Calculated properties

Sc4PtGa3 (Pmm2) / DFT (r2SCAN) / mean Bader charge (Sc) 1.52 e / mean Bader charge (Pt) -2.12 e / mean Bader charge (Ga) -1.32 e
Hf2IrIn (P4/mmm) / DFT (r2SCAN) / mean Bader charge (Hf) 1.32 e / mean Bader charge (Ir) -1.81 e / mean Bader charge (In) -0.82 e
auric chloride (P21/c, no. 14) / r2SCAN+rVV10 / mean Bader charge (Au) 0.85 e / mean Bader charge (Cl) -0.28 e
Cu2IrO5 (C2/c, no. 15) / DFT (r2SCAN) / mean Bader charge (Cu) 1.32 e / mean Bader charge (Ir) 2.07 e / mean Bader charge (O) -0.94 e
lithium nitridoferrate(II) (P-1, no. 2) / DFT (r2SCAN) / mean Bader charge (Li) 0.86 e / mean Bader charge (Fe) 0.45 e / mean Bader charge (N) -1.95 e
AgSn5As4 (I4/mmm, no. 139) / DFT (r2SCAN) / mean Bader charge (Ag) -0.31 e / mean Bader charge (Sn) 0.65 e / mean Bader charge (As) -0.74 e
Y3NiTe (C2/m, no. 12) / r2SCAN+rVV10 / mean Bader charge (Y) 1.19 e / mean Bader charge (Ni) -1.96 e / mean Bader charge (Te) -1.61 e
SrPdAl11 (C2/m) / DFT (r2SCAN) / mean Bader charge (Sr) 1.27 e / mean Bader charge (Pd) -2.60 e / mean Bader charge (Al) 0.12 e